{"compound": "monoclinic AgCuSb₂Se₄", "space_group": "C2, no. 5", "method": "HSE", "computed min. direct gap [eV]": 0.93, "computed Eg (with SOC) [eV]": 0.25, "computed lowest direct bandgap including spin-orbit interaction [eV]": 0.81}
{"compound": "triclinic K₂CoCr₄O₁₄·2H₂O", "space_group": "P-1, no. 2", "method": "r²SCAN+U", "bulk modulus B0 [GPa]": 27}
{"compound": "tetragonal Cr₂Ru₃Sn", "space_group": "P4/mmm, no. 123", "system": "on the lattice of Cr2Ru3Al", "method": "optB88-vdW+SOC", "net magnetic moment μ [μB/atom]": 0.44}
{"compound": "RbSrNpBr6", "space_group": "P-31c", "method": "r²SCAN+U", "distance to the convex hull [meV per atom]": 36, "theoretical density [g/cc]": 3.89}
{"compound": "tetragonal Zn₃BeSe₄", "space_group": "I-42m, no. 121", "method": "r²SCAN shifted to the HSE06 gap", "threshold energy for direct absorption of 1 per micrometer [eV]": 3.02, "computed energy difference ΔE (absorption onset minus band gap) [eV]": 0.04, "threshold energy for direct absorption of 10 per micrometer [eV]": 4.10, "α_direct at λ = 589 nm [per μm]": 0.00, "photovoltaic efficiency limit of a 0.5 μm film from direct optical transitions [%]": 4.2}
{"compound": "BaS2", "space_group": "Immm", "system": "+3.6% biaxial strain in the (010) plane, other dimensions held", "method": "WC", "computed smallest direct gap [eV]": 1.142}
{"compound": "C22H22MnN8O6S2", "space_group": "P-1", "method": "HSE", "computed min. direct gap [eV]": 2.76}
{"compound": "trigonal ScGaAl₂O₆", "space_group": "P-3m1, no. 164", "system": "on the lattice of ScInAl2O6", "method": "GGA-PBEsol", "remark": "doubtful", "directionally averaged hole effective mass (harmonic mean) [m₀]": 1.409}
{"compound": "BaCaTe2", "space_group": "R-3m", "system": "holes", "method": "r²SCAN+SOC", "Seebeck coefficient at 900 K and a carrier concentration of 1e+18 cm⁻³ [μV K⁻¹]": 614, "Seebeck coefficient at 900 K and a carrier concentration of 1e+19 cm⁻³ [μV K⁻¹]": 417, "Seebeck coefficient at 900 K and a carrier concentration of 1e+20 cm⁻³ [μV K⁻¹]": 229, "Seebeck coefficient at 900 K and a carrier concentration of 1e+21 cm⁻³ [μV K⁻¹]": 87}
{"compound": "orthorhombic BeSnAsP", "space_group": "I2₁2₁2₁, no. 24", "system": "free holes", "method": "r²SCAN+SOC", "remark": "The undoped crystal's own electrons and holes change the coefficient by 10 μV/K or more up to 10¹⁸ per cm³ at 900 K, and the second set's often at heavier doping and lower temperature too. Those values hang on the gap, and on giving electrons and holes the same relaxation time. r2SCAN usually makes a gap too narrow. HSE06 gives these bands a gap of 1.33 eV", "Seebeck coefficient at 300 K and a carrier concentration of 1e+18 cm⁻³ [μV K⁻¹]": 357, "Seebeck coefficient at 300 K and a carrier concentration of 1e+19 cm⁻³ [μV K⁻¹]": 193, "Seebeck coefficient at 300 K and a carrier concentration of 1e+20 cm⁻³ [μV K⁻¹]": 99, "Seebeck coefficient at 300 K and a carrier concentration of 1e+21 cm⁻³ [μV K⁻¹]": 38}
{"compound": "tetragonal Mg₅Co", "space_group": "P4/mmm, no. 123", "method": "PBEsol+DMFT", "largest long-lived d-shell local moment in the paramagnetic state [μ_B]": 0.377, "highest instantaneous on-site magnetic moment of the d electrons [μ_B]": 1.312, "m*/m_band": 1.419}
{"compound": "NaGdO2", "space_group": "I41/amd", "system": "at 600 K", "method": "r²SCAN", "median mean free path of heat carriers [nm]": 33, "median speed of heat-carrying phonons [km s⁻¹]": 2.9, "median τ of heat-carrying phonons [ps]": 11}